First-principles data

DFT (r2SCAN) gives Ga4CaO7 (Pmn21) an isochoric molar heat capacity at 50 K of 46 J/(mol K), an isochoric molar heat capacity at 100 K of 104 J/(mol K), an isochoric molar heat capacity at 200 K of 179 J/(mol K), an isochoric molar heat capacity at 298 K of 223 J/(mol K), an isochoric molar heat capacity at 600 K of 275 J/(mol K) and an isochoric molar heat capacity at 1000 K of 290 J/(mol K).
DFT (r2SCAN) predicts that AgSr2F6 (Cmce) has an isochoric molar heat capacity at 50 K of 47.7 J/(mol K), an isochoric molar heat capacity at 100 K of 114.3 J/(mol K), an isochoric molar heat capacity at 200 K of 180.0 J/(mol K), an isochoric molar heat capacity at 298 K of 201.6 J/(mol K), an isochoric molar heat capacity at 600 K of 218.7 J/(mol K) and an isochoric molar heat capacity at 1000 K of 222.3 J/(mol K).
DFT (r2SCAN) gives MnP4 (manganese tetraphosphide) (Cc) an isochoric molar heat capacity at 50 K of 5.0 J/(mol K), an isochoric molar heat capacity at 100 K of 29.5 J/(mol K), an isochoric molar heat capacity at 200 K of 77.0 J/(mol K), an isochoric molar heat capacity at 298 K of 98.5 J/(mol K), an isochoric molar heat capacity at 600 K of 117.5 J/(mol K) and an isochoric molar heat capacity at 1000 K of 122.0 J/(mol K).
r2SCAN+U gives Y2FeO5 (Pnma) an isochoric molar heat capacity at 50 K of 19.2 J/(mol K), an isochoric molar heat capacity at 100 K of 62.4 J/(mol K), an isochoric molar heat capacity at 200 K of 126.4 J/(mol K), an isochoric molar heat capacity at 298 K of 157.6 J/(mol K), an isochoric molar heat capacity at 600 K of 187.2 J/(mol K) and an isochoric molar heat capacity at 1000 K of 195.2 J/(mol K).
DFT (r2SCAN) gives Zr6O (P-31m) an isochoric molar heat capacity at 50 K of 45.5 J/(mol K), an isochoric molar heat capacity at 100 K of 105.7 J/(mol K), an isochoric molar heat capacity at 200 K of 148.4 J/(mol K), an isochoric molar heat capacity at 298 K of 161.7 J/(mol K), an isochoric molar heat capacity at 600 K of 170.8 J/(mol K) and an isochoric molar heat capacity at 1000 K of 173.6 J/(mol K).
r2SCAN+rVV10 gives K3Pb2PaS6 (C2/m) an isochoric molar heat capacity at 50 K of 109 J/(mol K), an isochoric molar heat capacity at 100 K of 204 J/(mol K), an isochoric molar heat capacity at 200 K of 268 J/(mol K), an isochoric molar heat capacity at 298 K of 284 J/(mol K), an isochoric molar heat capacity at 600 K of 295 J/(mol K) and an isochoric molar heat capacity at 1000 K of 298 J/(mol K).
DFT (r2SCAN) gives Be2Sn2As3P (C2) an isochoric molar heat capacity at 50 K of 44.0 J/(mol K), an isochoric molar heat capacity at 100 K of 94.4 J/(mol K), an isochoric molar heat capacity at 200 K of 148.0 J/(mol K), an isochoric molar heat capacity at 298 K of 171.2 J/(mol K), an isochoric molar heat capacity at 600 K of 191.2 J/(mol K) and an isochoric molar heat capacity at 1000 K of 196.8 J/(mol K).
DFT (r2SCAN) gives SmSF (P4/nmm) an isochoric molar heat capacity at 50 K of 13.5 J/(mol K), an isochoric molar heat capacity at 100 K of 37.2 J/(mol K), an isochoric molar heat capacity at 200 K of 60.6 J/(mol K), an isochoric molar heat capacity at 298 K of 67.8 J/(mol K), an isochoric molar heat capacity at 600 K of 72.9 J/(mol K) and an isochoric molar heat capacity at 1000 K of 74.1 J/(mol K).
r2SCAN+U gives Na4UMo4O16 (I41/a) an isochoric molar heat capacity at 50 K of 102 J/(mol K), an isochoric molar heat capacity at 100 K of 248 J/(mol K), an isochoric molar heat capacity at 200 K of 403 J/(mol K), an isochoric molar heat capacity at 298 K of 480 J/(mol K), an isochoric molar heat capacity at 600 K of 572 J/(mol K) and an isochoric molar heat capacity at 1000 K of 602 J/(mol K).
DFT (r2SCAN) predicts that MnRh2S4 (Fd-3m) has an isochoric molar heat capacity at 50 K of 23.1 J/(mol K), an isochoric molar heat capacity at 100 K of 72.8 J/(mol K), an isochoric molar heat capacity at 200 K of 132.3 J/(mol K), an isochoric molar heat capacity at 298 K of 153.3 J/(mol K), an isochoric molar heat capacity at 600 K of 168.7 J/(mol K) and an isochoric molar heat capacity at 1000 K of 172.2 J/(mol K).
DFT (r2SCAN) gives Zr6NiCl15 (Im-3m) an isochoric molar heat capacity at 50 K of 152 J/(mol K), an isochoric molar heat capacity at 100 K of 332 J/(mol K), an isochoric molar heat capacity at 200 K of 471 J/(mol K), an isochoric molar heat capacity at 298 K of 510 J/(mol K), an isochoric molar heat capacity at 600 K of 539 J/(mol K) and an isochoric molar heat capacity at 1000 K of 546 J/(mol K).
DFT (r2SCAN) predicts that HgWO4 (C2/c) has an isochoric molar heat capacity at 50 K of 32.4 J/(mol K), an isochoric molar heat capacity at 100 K of 61.2 J/(mol K), an isochoric molar heat capacity at 200 K of 94.8 J/(mol K), an isochoric molar heat capacity at 298 K of 114.0 J/(mol K), an isochoric molar heat capacity at 600 K of 137.4 J/(mol K) and an isochoric molar heat capacity at 1000 K of 144.6 J/(mol K).
DFT (r2SCAN) gives TaPd (P4/nmm) an isochoric molar heat capacity at 50 K of 17.2 J/(mol K), an isochoric molar heat capacity at 100 K of 36.0 J/(mol K), an isochoric molar heat capacity at 200 K of 45.8 J/(mol K), an isochoric molar heat capacity at 298 K of 48.0 J/(mol K), an isochoric molar heat capacity at 600 K of 49.4 J/(mol K) and an isochoric molar heat capacity at 1000 K of 49.8 J/(mol K).
r2SCAN+rVV10 predicts that elpasolite CLYC (Cs2LiYCl6) has an isochoric molar heat capacity at 50 K of 109 J/(mol K), an isochoric molar heat capacity at 100 K of 180 J/(mol K), an isochoric molar heat capacity at 200 K of 226 J/(mol K), an isochoric molar heat capacity at 298 K of 238 J/(mol K), an isochoric molar heat capacity at 600 K of 247 J/(mol K) and an isochoric molar heat capacity at 1000 K of 248 J/(mol K).
DFT (r2SCAN) predicts that ZnCaGe2O6 (C2/c) has an isochoric molar heat capacity at 50 K of 30 J/(mol K), an isochoric molar heat capacity at 100 K of 80 J/(mol K), an isochoric molar heat capacity at 200 K of 148 J/(mol K), an isochoric molar heat capacity at 298 K of 185 J/(mol K), an isochoric molar heat capacity at 600 K of 228 J/(mol K) and an isochoric molar heat capacity at 1000 K of 241 J/(mol K).
r2SCAN+U predicts that BaNi2V2O8 (barium nickel vanadate) (R-3) has an isochoric molar heat capacity at 50 K of 40 J/(mol K), an isochoric molar heat capacity at 100 K of 108 J/(mol K), an isochoric molar heat capacity at 200 K of 198 J/(mol K), an isochoric molar heat capacity at 298 K of 243 J/(mol K), an isochoric molar heat capacity at 600 K of 296 J/(mol K) and an isochoric molar heat capacity at 1000 K of 313 J/(mol K).